Calculations on Br6 Cl2 Fe1 Na6 in Fm3̄m with HSE06 yield a calculated minimum direct energy gap of 3.89 eV. With HSE06, we obtain for NiAu₂(CN)₈·8H₂O in P1̄ a calculated minimum direct energy gap of 4.90 eV and a bandgap calculated with spin–orbit coupling (SOC) of 4.90 eV. With HSE06, we obtain for Li2 Ni1 O8 W2 in P1̄ a calculated minimum direct energy gap of 4.69 eV and a bandgap calculated with spin–orbit coupling (SOC) of 4.62 eV. With HSE06, we obtain for Se2I2 in Aea2 a calculated minimum direct energy gap of 2.12 eV. With HSE06, we obtain for TbBO3 in Ama2 (remark: 4f levels left out) a calculated minimum direct energy gap of 6.90 eV. With HSE06, we obtain for NaCd2InTe4 in I-42m a calculated minimum direct energy gap of 1.68 eV, a bandgap calculated with spin–orbit coupling (SOC) of 1.42 eV, a D_calc of 4.90 g/cc and an energy relative to competing phases of 13 meV atom⁻¹. With HSE06, we obtain for RbLiMnTe2 in I-4m2 a calculated minimum direct energy gap of 3.07 eV. Calculations on In1 N5 Y4 in P2/m with r2SCAN yield a calculated minimum direct energy gap of 0.62 eV.